DFT results

CaLa3Al8 [R3m] / r2SCAN / unscreened plasma energy of free electrons: 3.15 eV / least unscreened plasma energy over polarisations: 3.02 eV / lowest plasmon: 13.14 eV / plasmonic quality −ε1/ε2 at 633 nm: 0.18 / sunlight absorbed by an opaque piece: 36 % / daylight through a 10 nm film: 18 %
non-crystalline SiTeSe (atomic ratio Si:Te:Se = 15:32.3:52.7) / HSE06 (remark: a learned potential made the glass) / calculated gap without tail states: 1.760 eV
Hg3ZnS2Se2 [Cmm2], under uniaxial strain of -1% in the [100] direction / Stillinger-Weber (force field) / energy relative to the unstrained cell: 0.503 meV/atom / uniaxial stress, positive in tension: -0.621 GPa
Ba4GeAs4 [P-43n], temperature: 300 / r2SCAN / lattice thermal conductivity along c at 300 K by the Boltzmann equation in r2SCAN: 1.26 W/(m K)
Rb2SiP4O13 [P-1] / r2SCAN / electrons per atom (filled shells, O 2p): 5.0 / band centre from the valence band top (filled shells, O 2p): -3.01 eV
C6H6ClN3O2 [Pc] / r2SCAN+rVV10 / field gradient Vzz (Cl): 34.4 ×10²¹ V/m² / field gradient's asymmetry (Cl): 0.23 / quadrupole coupling size (Cl): 68.0 MHz / highest NQR line (Cl): 34.3 MHz
Ta4Pt5 [I4/mmm] / MS-PBEl / calculated band gap: 0.0 eV
MnGe (manganese monogermanide) [P213], dilute B dopant on a Ge site (B_Ge) / r2SCAN / heat of solution at saturation: 1.95 eV / change of volume: -10.1 Å³ per solute atom / solute moment: 0.1 μB
ZnIn3AsTe4 [P1] / r2SCAN and r2SCAN+rVV10 (remark: signs depend on the cell's orientation) / Pockels coefficient (r53): -4.46 pm/V / Pockels coefficient (r31): -4.29 pm/V / Pockels coefficient (r62): 3.76 pm/V / Pockels coefficient (r21): 3.60 pm/V / Pockels coefficient (r63): -3.14 pm/V / Pockels coefficient (r41): -2.97 pm/V
Mg5Ga6 [P63/mcm] / r2SCAN / states at the Fermi level: 0.36 per eV per atom
CrAs (chromium monoarsenide) [P63/mmc], (10-10)-oriented surface, outermost layer As, subsurface 2 Cr / r2SCAN / work function: 5.3 eV
Mn2CoIn [Imm2], (001)-oriented surface, outermost layer In, subsurface Mn and, on the other side, outermost layer Mn, subsurface Co / r2SCAN / mean surface energy: 1.51 J/m² / mean tensile surface stress averaged over directions: 1.3 N/m